According to Tersoff (force field), zinc-blende GaAs [F-43m] (+1.2% biaxial strain in the (001) plane) has a strain energy of 2.649 meV atom⁻¹ and a ⟨σ_∥⟩ (tension positive) of 1.538 GPa.
According to GFN1-xTB (tight binding), cooperite (PtS) (-3% (001) biaxial strain) (remark: doubtful: it relaxed to a cell whose proportions differ from the given one's by over 8%) has a strain energy of 9.081 meV atom⁻¹ and a ⟨σ_∥⟩ (tension positive) of -2.379 GPa.
At the GFN1-xTB (tight binding) level, zinc-blende AlAs [F-43m] (+3% uniaxial strain along [110], other dimensions held) shows a strain energy of 6.292 meV atom⁻¹ and a uniaxial tensile stress (negative in compression) of 3.006 GPa.
According to PET-OMat-S+D3(BJ) (machine-learned potential), trigonal Al₂AsSb [No. 156] (+2% [0001] uniaxial strain) has a strain energy of 3.510 meV atom⁻¹ and a uniaxial tensile stress (negative in compression) of 2.181 GPa.
According to MACE-MPA-0 (machine-learned potential), rock-salt NaBr [Fm-3m] (+2% uniaxial strain along [001]) has a strain energy of 1.059 meV atom⁻¹ and a uniaxial tensile stress (negative in compression) of 0.588 GPa.
At the PET-MAD-S 1.6 (machine-learned potential) level, orthorhombic TiMoN₂ [No. 44] (-2.4% biaxial strain parallel to (001), zero out-of-plane strain) shows a strain energy of 24.10 meV atom⁻¹ and a ⟨σ_∥⟩ (tension positive) of -17.02 GPa.
According to PBE+SOC, zinc-blende GaSb (+2% biaxial strain parallel to (001), zero out-of-plane strain) has a strain energy of 6.861 meV atom⁻¹ and a ⟨σ_∥⟩ (tension positive) of 1.850 GPa.
At the PET-OMat-S (machine-learned potential) level, tetragonal GaAl₂N₃ [No. 139] (+1% [100] uniaxial strain) shows a strain energy of 1.119 meV atom⁻¹ and a uniaxial tensile stress (negative in compression) of 4.106 GPa.
At the PET-MAD-S 1.6 (machine-learned potential) level, 1T-LiTiS2 [P-3m1] (+0.8% biaxial strain in the (11-20) plane) shows a strain energy of 0.919 meV atom⁻¹ and a ⟨σ_∥⟩ (tension positive) of 1.161 GPa.
At the PBE+D3(BJ) level, BN [F-43m] (-3% uniaxial strain along [110]) shows a strain energy of 16.18 meV atom⁻¹ and a uniaxial tensile stress (negative in compression) of -29.84 GPa.
At the DFT (PBEsol) level, cubic BAs [F-43m] (-0.75% uniaxial strain along [110]) shows a strain energy of 0.759 meV atom⁻¹ and a uniaxial tensile stress (negative in compression) of -2.332 GPa.
According to DFT (PBEsol), trigonal MgCdS₂ [No. 156] (-1.5% [0001] uniaxial strain) has a strain energy of 1.058 meV atom⁻¹ and a uniaxial tensile stress (negative in compression) of -0.866 GPa.
According to DFT (PBEsol), rhombohedral MgHgSe₂ [No. 160] (+2% (10-10) biaxial strain) has a strain energy of 4.214 meV atom⁻¹ and a ⟨σ_∥⟩ (tension positive) of 1.200 GPa.
At the DFT (PBE) level, rock-salt BaSe [Fm-3m] (-1% biaxial strain in the (001) plane) shows a strain energy of 2.152 meV atom⁻¹ and a ⟨σ_∥⟩ (tension positive) of -0.937 GPa.
At the PET-OMat-S (machine-learned potential) level, orthorhombic WMo₂ [No. 69] (uniaxial [001] strain of +4.5%, laterally clamped) shows a strain energy of 38.33 meV atom⁻¹ and a uniaxial tensile stress (negative in compression) of 16.32 GPa.
According to MACE-MPA-0+D3(BJ) (machine-learned potential), antifluorite Na₂S (-2% (001) biaxial strain) has a strain energy of 4.022 meV atom⁻¹ and a ⟨σ_∥⟩ (tension positive) of -1.461 GPa.
According to DFT (PBE), orthorhombic MgZnO₂ [No. 31] (+3% [001] uniaxial strain) has a strain energy of 4.431 meV atom⁻¹ and a uniaxial tensile stress (negative in compression) of 4.146 GPa.
At the DFT (PBE) level, zinc-blende CdTe (+1.5% biaxial strain parallel to (001), zero out-of-plane strain) shows a strain energy of 3.820 meV atom⁻¹ and a ⟨σ_∥⟩ (tension positive) of 1.077 GPa.
According to DFT (PBEsol), LiBGeO4 [I-4] (+1.6% biaxial strain in the (001) plane) has a strain energy of 1.784 meV atom⁻¹ and a ⟨σ_∥⟩ (tension positive) of 2.094 GPa.
At the PET-OMat-S (machine-learned potential) level, rhombohedral LaAlO3 [R-3c] (+1% biaxial strain in the (0001) plane, other dimensions held) shows a strain energy of 3.070 meV atom⁻¹ and a ⟨σ_∥⟩ (tension positive) of 4.319 GPa.
At the DFT (PBE) level, layered LiNbO₂ (+1% (0001) biaxial strain) shows a strain energy of 2.788 meV atom⁻¹ and a ⟨σ_∥⟩ (tension positive) of 4.968 GPa.
According to DFT (PBEsol), rhombohedral InGaAl₂P₄ [No. 160] (+1.5% (10-10) biaxial strain) has a strain energy of 4.613 meV atom⁻¹ and a ⟨σ_∥⟩ (tension positive) of 2.299 GPa.
At the MACE-MPA-0+D3(BJ) (machine-learned potential) level, monoclinic Cd₂SnZnO₄ [No. 6] (+2.4% biaxial strain parallel to (001), zero out-of-plane strain) shows a strain energy of 10.18 meV atom⁻¹ and a ⟨σ_∥⟩ (tension positive) of 4.233 GPa.
According to DFT (PBEsol), orthorhombic Si₂N₂O [No. 36] (+1% (001) biaxial strain) has a strain energy of 2.374 meV atom⁻¹ and a ⟨σ_∥⟩ (tension positive) of 3.442 GPa.